[r2SCAN+rVV10] Ga15Ge4Sb8Te4W in No. 8, (310) face: surface formation energy = 0.71 J m-2
[DFT (r2SCAN)] Mg2Ni3Pt in R-3m, (11-26) surface: surface formation energy = 1.81 J m-2
[DFT (PBEsol)] V-phase AlSc2Si2, (211) face: surface formation energy = 1.49 J m-2
[DFT (r2SCAN)] Hf2Ti2N3 in C2/m, (31-1) surface: surface formation energy = 1.70 J m-2
[DFT (r2SCAN)] Ir2Ti3W5 in No. 123, (111) face: surface formation energy = 2.91 J m-2
[r2SCAN+rVV10] RhGe4 in P3121, (10-10) surface, 8.9 Å film: surface formation energy = 1.29 J m-2
[r2SCAN+rVV10] GeSe2Sn in No. 26, (001) face: surface formation energy = 0.29 J m-2
[r2SCAN+U] MgMn(CO3)2 in R-3, (10-14) surface, ending in O over O and MgMnC2O2: surface formation energy = 0.57 J m-2
[DFT (r2SCAN)] Na2Sr2N in P-3m1, (01-13) surface: surface formation energy = 0.34 J m-2
[DFT (r2SCAN)] Cr2Se3 in P-31c, (0001) surface: surface formation energy = 0.62 J m-2
[DFT (r2SCAN)] B4Th in No. 127, (201) face: surface formation energy = 2.02 J m-2
[r2SCAN+rVV10] MgHg2CdTe4 in I-42m, (110) surface: surface formation energy = 0.33 J m-2
[r2SCAN+rVV10] NaSiP in P63mc, (0001) surface (remark: may be polar): surface formation energy = 1.09 J m-2
[DFT (r2SCAN)] ScHf2Zr3N6 in C2/m, (001) surface, ending in half a plane of ScHf2 over 3 N: surface formation energy = 2.89 J m-2
[DFT (r2SCAN)] O2PrRb in No. 166, (10-14) face: surface formation energy = 0.54 J m-2
[DFT (PBEsol)] CuLa2Mg4Pt in No. 38, (010) face, film thickness 10.8 Å: surface formation energy = 1.05 J m-2
[DFT (r2SCAN)] Ba3O7Sc2 in No. 139, (001) face, O termination above Ba: surface formation energy = 0.51 J m-2
[DFT (r2SCAN)] Ni3Sb4Sm3 in No. 220, (211) face, ISPIN = 1: surface formation energy = 1.07 J m-2
[DFT (r2SCAN)] Fe6Ga6Zr in No. 71, (101) face: surface formation energy = 1.79 J m-2
[r2SCAN+rVV10] AlGaTe3 in No. 9, (130) face: surface formation energy = 0.51 J m-2
[DFT (r2SCAN)] Ag4Mg5Pd6Si16 in No. 216, (211) face: surface formation energy = 0.97 J m-2
[DFT (r2SCAN)] Mg3Nb6O11 in No. 164, (0001) face, a half-occupied layer of Mg termination above Mg and 3 O: surface formation energy = 1.62 J m-2
[DFT (r2SCAN)] MgCu2 in Fd-3m, (211) surface: surface formation energy = 1.44 J m-2
[DFT (r2SCAN)] Ba10Cu5O17 in No. 2, (011) face, Ba5O5 termination above Cu5O7: surface formation energy = 0.44 J m-2